First-principles data

## h-boron nitride, nickel substituting for boron
DD-RSH-CAM results
zero phonon line (electron capture at charge 0): 3.99 eV
relaxation energy (electron capture at charge 0): 0.52 eV
mean phonon energy (electron capture at charge 0): 125 meV
classical barrier to nonradiative capture (electron capture at charge 0): 5.79 eV
emission peak if radiative (electron capture at charge 0): 3.47 eV
emission width at 300 K (electron capture at charge 0): 0.60 eV